Calculated properties

Al20Ti2La (Fd-3m, #227)
functional: HSE06+D3
magnetic moment: 0.00 μB per formula unit

CoYSi (P4/nmm, #129)
functional: r2SCAN
magnetic moment: 0.00 μB per formula unit

PrAg2Si2 (I4/mmm)
functional: r2SCAN
remark: 4f moments left out
magnetic moment: 0.00 μB per formula unit

Zn3MnHf4 (P4/mmm, #123)
functional: r2SCAN
magnetic moment: 0.00 μB per formula unit

ZrAu2Pt2O5 (P-3m1, #164)
functional: r2SCAN
remark: the magnetic order is undecided
magnetic moment: 0.17 μB per formula unit

W3Se4 (R-3, #148)
functional: r²SCAN+rVV10
magnetic moment: 0.00 μB per formula unit

GaLa3N (Pm-3m, #221)
functional: r2SCAN
magnetic moment: 0.00 μB per formula unit

La3Ga2 (C2/c)
functional: r2SCAN
magnetic moment: 0.58 μB per formula unit

InPtZrLi (F-43m, #216)
functional: PBE
magnetic moment: 0.00 μB per formula unit

Ni(VO)2(PO4)2·4H2O (I4/m, #87)
functional: r²SCAN+U
magnetic moment: 4.00 μB per formula unit

SrZnOTe (P63mc)
functional: r2SCAN
magnetic moment: 0.00 μB per formula unit

WCd3Hg8Te8S4 (Cm, #8)
functional: r²SCAN+rVV10
remark: the magnetic order is undecided
magnetic moment: 0.00 μB per formula unit

ZrCo2P12 (C2/c)
functional: PBE
magnetic moment: 0.00 μB per formula unit

PdMgSr (Pnma, #62)
functional: r2SCAN
magnetic moment: 0.00 μB per formula unit

PtBa3O4 (P4/mbm, #127)
functional: r²SCAN+rVV10
magnetic moment: 0.00 μB per formula unit

CrO5P (P42/mbc, #135)
functional: r²SCAN+U
magnetic moment: 0.00 μB per formula unit